Computed values

* rhombohedral SnZrNi2O6 (R3), at 300 K: r2SCAN+U frequency below which heat is carried (50%) 69 cm-1, frequency below which heat is carried (90%) 170 cm-1
* rhombohedral Ga4CdP4S (R3m): r2SCAN+rVV10 volume 20.9 Å³ per atom
* half-Heusler PdScSb, H interstitial defect: DD-RSH-CAM transition level above valence band (0/-1) 0.02 eV, transition level below conduction band (0/-1) 0.29 eV
* cubic Zn3CdSe4 (P-43m), N atom occupying a Se lattice site, in the growth that favours it most: r2SCAN with HSE06 band edges formation energy with Fermi level at valence band top (charge +1) 3.91 eV, formation energy with Fermi level at valence band top (charge 0) 3.15 eV, formation energy with Fermi level at valence band top (charge -1) 3.26 eV